Formula; Symmetry; Case; Method; Remark; Result
RbCeSe2; R-3m, #166; -; r²SCAN+rVV10; -; "E_hull 0.0 meV per atom; cohesive energy (E_coh) 4.66 eV per atom; density 4.84 g cm⁻³"
Mg3MnFe4Mo4O16; C2/m; -; r²SCAN+U; -; total magnetic moment per atom 0.0 μ_B/atom
Pb2GeSn; Pmm2, #25; -; HSE06; without LO-TO splitting; highest-frequency Γ mode without LO–TO splitting 197 cm-1
alpha-gallium nitride; -; defect pair of a Ge substitutional on Ga and a Zn substitutional on Ga; HSE06; -; "complex binding energy (Fermi level at the valence band maximum, isolated defects minus complex) 0.18 eV; complex binding energy (Fermi level in the middle of the gap, isolated defects minus complex) 0.52 eV; complex binding energy (Fermi level at the conduction band minimum, isolated defects minus complex) 0.52 eV; complex binding energy (neutral pair from neutral constituents, isolated defects minus complex) 3.38 eV"
Fm-3m Pd(111) on F-43m CuI(110); -; -; r²SCAN+rVV10; this method failed a lab check: work of separation; work of interfacial separation 1.42 J/m2
HfTe; P4/nmm, #129; +3.6% (001) biaxial strain; optPBE-vdW; -; V/N 27 Å³/atom
apatite-type barium chlorovanadate; -; absolute temperature 300 K; r²SCAN; -; "phonon frequency below which 50% of the heat is carried 35 cm-1; phonon frequency below which 90% of the heat is carried 100 cm-1"
LaCuO2; P63/mmc, #194; -; r²SCAN; -; "absolute value of the nuclear quadrupole coupling constant of copper 51.0 MHz; highest zero-field quadrupole resonance frequency of the Cu nuclei 25.5 MHz; EFG V_zz (O) 5.19 ×10²¹ V/m²; η_Q(O) 0.00; absolute value of the nuclear quadrupole coupling constant of oxygen 3.21 MHz; highest zero-field quadrupole resonance frequency of the O nuclei 0.964 MHz"